Calculated properties

Formula & Symmetry & Theory & Result \\
\hline
PtOF$_2$ & Pca2$_1$, no. 29 & r2SCAN+rVV10 & oxygen electric field gradient (V$_{zz}$) -21.6 ×10²¹ V/m²; EFG asymmetry parameter η at the O site 0.21; absolute value of the nuclear quadrupole coupling constant of oxygen 13.4 MHz; highest-frequency O NQR line 3.98 MHz \\
SrAgP & I4$_1$md, no. 109 & r2SCAN meta-GGA & strontium electric field gradient (V$_{zz}$) -2.50 ×10²¹ V/m²; EFG asymmetry parameter η at the Sr site 0.56; absolute value of the nuclear quadrupole coupling constant of strontium 18.4 MHz; highest-frequency Sr NQR line 2.99 MHz; silver electric field gradient (V$_{zz}$) 24.7 ×10²¹ V/m²; EFG asymmetry parameter η at the Ag site 0.00 \\
PdPtCu$_3$ & C2/m, no. 12 & r2SCAN meta-GGA & palladium electric field gradient (V$_{zz}$) -1.23 ×10²¹ V/m²; absolute value of the nuclear quadrupole coupling constant of palladium 19.7 MHz; highest-frequency Pd NQR line 5.87 MHz \\
BaCa2Ti2O7 & I4/mmm & r2SCAN meta-GGA & barium electric field gradient (V$_{zz}$) 5.88 ×10²¹ V/m²; EFG asymmetry parameter η at the Ba site 0.00; absolute value of the nuclear quadrupole coupling constant of barium 33.6 MHz; highest-frequency Ba NQR line 16.8 MHz; calcium electric field gradient (V$_{zz}$) -3.85 ×10²¹ V/m²; EFG asymmetry parameter η at the Ca site 0.00 \\
Y$_6$BiAs$_2$Te$_3$ & C2/m, no. 12 & r2SCAN+rVV10 & bismuth electric field gradient (V$_{zz}$) 6.27 ×10²¹ V/m²; EFG asymmetry parameter η at the Bi site 0.63; absolute value of the nuclear quadrupole coupling constant of bismuth 64.0 MHz; highest-frequency Bi NQR line 10.3 MHz; arsenic electric field gradient (V$_{zz}$) -1.31 ×10²¹ V/m²; EFG asymmetry parameter η at the As site 0.50 \\
Nb$_{10}$Ge$_6$B & P-31m, no. 162 & r2SCAN meta-GGA & germanium electric field gradient (V$_{zz}$) 9.01 ×10²¹ V/m²; EFG asymmetry parameter η at the Ge site 0.87; absolute value of the nuclear quadrupole coupling constant of germanium 42.7 MHz; highest-frequency Ge NQR line 6.66 MHz; boron electric field gradient (V$_{zz}$) -0.32 ×10²¹ V/m²; EFG asymmetry parameter η at the B site 0.00 \\
V$_6$PdAs & Pm-3, no. 200 & r2SCAN meta-GGA & vanadium electric field gradient (V$_{zz}$) 2.59 ×10²¹ V/m²; EFG asymmetry parameter η at the V site 0.97; absolute value of the nuclear quadrupole coupling constant of vanadium 3.25 MHz; highest-frequency V NQR line 0.626 MHz; palladium electric field gradient (V$_{zz}$) 0.00 ×10²¹ V/m²; arsenic electric field gradient (V$_{zz}$) 0.00 ×10²¹ V/m² \\
La$_6$PtGa$_2$ & P-62m, no. 189 & r2SCAN meta-GGA & gallium electric field gradient (V$_{zz}$) -0.09 ×10²¹ V/m²; EFG asymmetry parameter η at the Ga site 0.00; absolute value of the nuclear quadrupole coupling constant of gallium 0.366 MHz; highest-frequency Ga NQR line 0.183 MHz \\
LaCo6Zn6 & Immm & r2SCAN meta-GGA & lanthanum electric field gradient (V$_{zz}$) 5.93 ×10²¹ V/m²; EFG asymmetry parameter η at the La site 0.97; absolute value of the nuclear quadrupole coupling constant of lanthanum 29.5 MHz; highest-frequency La NQR line 5.68 MHz \\
Tl$_6$At$_5$Br & C2/m, no. 12 & r2SCAN+rVV10 & bromine electric field gradient (V$_{zz}$) -0.70 ×10²¹ V/m²; EFG asymmetry parameter η at the Br site 0.60; absolute value of the nuclear quadrupole coupling constant of bromine 5.23 MHz; highest-frequency Br NQR line 2.77 MHz \\
C12H8O2N4 & C2/m & r2SCAN+rVV10 & oxygen electric field gradient (V$_{zz}$) -18.4 ×10²¹ V/m²; EFG asymmetry parameter η at the O site 0.21; absolute value of the nuclear quadrupole coupling constant of oxygen 11.4 MHz; highest-frequency O NQR line 3.39 MHz \\
Y$_5$ZrAs$_6$ & C2/m, no. 12 & r2SCAN meta-GGA & zirconium electric field gradient (V$_{zz}$) 0.28 ×10²¹ V/m²; EFG asymmetry parameter η at the Zr site 0.27; absolute value of the nuclear quadrupole coupling constant of zirconium 1.21 MHz; highest-frequency Zr NQR line 0.357 MHz \\
BaAgIn$_2$Ge & I4mm, no. 107 & r2SCAN meta-GGA & indium electric field gradient (V$_{zz}$) -8.91 ×10²¹ V/m²; EFG asymmetry parameter η at the In site 0.67; absolute value of the nuclear quadrupole coupling constant of indium 166 MHz; highest-frequency In NQR line 26.7 MHz; germanium electric field gradient (V$_{zz}$) -2.17 ×10²¹ V/m²; EFG asymmetry parameter η at the Ge site 0.00 \\
Gd2Ti2O5S2 & I4/mmm & r2SCAN meta-GGA & gadolinium electric field gradient (V$_{zz}$) 5.57 ×10²¹ V/m²; EFG asymmetry parameter η at the Gd site 0.00; absolute value of the nuclear quadrupole coupling constant of gadolinium 171 MHz; highest-frequency Gd NQR line 85.6 MHz; titanium electric field gradient (V$_{zz}$) 2.76 ×10²¹ V/m²; EFG asymmetry parameter η at the Ti site 0.00 \\
HfNi$_2$ZnAl$_4$ & I4/mmm, no. 139 & r2SCAN meta-GGA & hafnium electric field gradient (V$_{zz}$) -0.35 ×10²¹ V/m²; EFG asymmetry parameter η at the Hf site 0.00; absolute value of the nuclear quadrupole coupling constant of hafnium 28.4 MHz; highest-frequency Hf NQR line 6.08 MHz; nickel electric field gradient (V$_{zz}$) -1.73 ×10²¹ V/m²; EFG asymmetry parameter η at the Ni site 0.00 \\
La$_2$Y$_2$CBi$_2$ & I4/mmm, no. 139 & r2SCAN+rVV10 & carbon electric field gradient (V$_{zz}$) 0.71 ×10²¹ V/m²; EFG asymmetry parameter η at the C site 0.00; bismuth electric field gradient (V$_{zz}$) -2.82 ×10²¹ V/m²; EFG asymmetry parameter η at the Bi site 0.00; absolute value of the nuclear quadrupole coupling constant of bismuth 28.8 MHz; highest-frequency Bi NQR line 4.79 MHz \\